| crystal | symmetry | method | result |
|---|---|---|---|
| Ca3Pd8Pt | R-3m | r2SCAN | convex hull distance ΔE_hull 0.0 meV per atom; cohesive energy per atom 4.34 eV per atom; electronic density of states at the Fermi level N(EF) 0.68 per eV per atom; γ_band 19.2 mJ/(mol K²); D_calc 8.84 g/cm³; SOC-corrected formation energy -0.607 eV per atom |
| Ga4Al3 | C2/m | r2SCAN | convex hull distance ΔE_hull 117 meV per atom; cohesive energy per atom 3.04 eV per atom; electronic density of states at the Fermi level N(EF) 0.34 per eV per atom; γ_band 5.67 mJ/(mol K²); D_calc 4.88 g/cm³ |